Crystal; Space group; Method; Result
LiIr; #194; r2SCAN; conventional cell volume (Z = 4) 106.1 Å³
MgOsSi; P4/nmm; r2SCAN; unit cell volume (6 atoms) 100.7 Å³
BaHgSe2; #62; r2SCAN+rVV10; "volume of the conventional unit cell 486.7 Å³; number of atoms in the cell 16"
NaLaSe2; #166; HSE06; "volume of the conventional unit cell (hexagonal axes) 343.6 Å³; number of formula units Z 3"
rock-salt indium arsenide; -; PBEsol; "conventional cell volume 180.4 Å³; number of atoms in the cell 8"
Al2SiO5; #36; r2SCAN; volume of the conventional unit cell (32 atoms) 414.7 Å³
YBiO2I2; P4mm; SevenNet-l3i5+D3(BJ) (machine-learned potential); unit cell volume (Z = 1) 145.6 Å³
LaGaSbBi; #20; PBEsol; "unit cell volume 446.6 Å³; number of atoms in the cell 16"
VRe; #74; PBEsol; "cell volume (8 atoms) 108.9 Å³; volume per atom 13.61 Å³"
Na3Sr2PaTe6; #12; r2SCAN+rVV10; "volume of the unit cell 806.9 Å³; number of formula units Z 2"
CuAlPN3; #9; r2SCANh; unit cell volume (24 atoms) 241.9 Å³
YCd; #221; LDA; unit-cell volume (2 atoms) 48.47 Å³
CaRh2RuO6; R3; r2SCAN; "volume of the unit cell (hexagonal axes) 340.8 Å³; number of formula units Z 3; volume per atom 11.36 Å³"
KAgF4 (potassium tetrafluoroargentate(III)); #140; PBE; unit cell volume (Z = 4) 433.7 Å³
PbSn2Se3; #164; r2SCAN; "cell volume 167.7 Å³; number of atoms in the cell 6; volume per atom 27.96 Å³"
Sc3Mn2Ag; #123; PET-OMat-S (machine-learned potential); "unit cell volume 108.9 Å³; number of formula units Z 1"
K2CoI4; #4; r2SCAN+U+rVV10; "cell volume V 557.2 Å³; number of atoms in the cell 14; volume per atom 39.80 Å³"
La3SeS2; #71; PBE; "conventional cell volume 316.7 Å³; number of atoms in the cell 12"
ordered Mg2PCl0.5I0.5; #166; PET-MAD-S 1.6 (machine-learned potential); unit-cell volume (hexagonal axes, 24 atoms) 523.7 Å³
In3PSb2; #119; SevenNet-0 (machine-learned potential); "unit cell volume (12 atoms) 395.6 Å³; volume per atom 32.97 Å³"
SrScAs; #139; MACE-MPA-0 (machine-learned potential); volume of the conventional unit cell (12 atoms) 319.1 Å³
GaAlP2; #115; r2SCAN; "volume of the unit cell 81.68 Å³; number of formula units Z 1; volume per atom 20.42 Å³"
HfSi2 (hafnium disilicide); #70; LDA; "unit cell volume (Z = 8) 371.9 Å³; volume per atom 15.50 Å³"
Ga2SeS; P63mc; PET-OMat-S+D3(BJ) (machine-learned potential); "volume of the conventional unit cell 184.2 Å³; number of formula units Z 2"
hexagonal gadolinium chloride; -; PBE; unit-cell volume (Z = 2) 201.9 Å³
Mg6Au2Al; #71; r2SCAN; unit cell volume (36 atoms) 742.7 Å³
AuCAs; #147; r2SCAN+rVV10; "volume of the conventional unit cell 937.4 Å³; number of atoms in the cell 54"
In3GaSe4; #156; PET-OMat-S+D3(BJ) (machine-learned potential); "unit cell volume 225.6 Å³; number of formula units Z 1"
LaNbO4 (lanthanum niobate); #36; r2SCAN; "unit cell volume 328.3 Å³; number of atoms in the cell 24"
Cs2SiF6 (cesium hexafluorosilicate); #225; PBE; "cell volume 744.3 Å³; number of formula units Z 4"
beta-cristobalite silica; #122; non-SCC DFTB (tight binding); "volume of the unit cell 168.9 Å³; number of formula units Z 4"
Sc8CN3; #166; r2SCAN; unit cell volume (hexagonal axes, Z = 3) 588.2 Å³